DFT results

sodium gold bromide (NaAuBr₂) in No. 166
functional: DFT-r2SCAN
cell volume (hexagonal axes, 12 atoms): 302.1 Å³

ZrSiNbN₃ in No. 156
functional: DFT-r2SCAN
volume of the unit cell (Z = 1): 60.53 Å³

silver mercury tin selenide (Ag₂HgSnSe₄) in No. 121
functional: PET-OMAD-S+D3(BJ) (machine-learned potential)
cell volume V (16 atoms): 422.2 Å³
volume per atom: 26.39 Å³

hafnium antimonide (Hf₅Sb₃) in No. 62
functional: DFT-r2SCAN
cell volume V (Z = 4): 700.8 Å³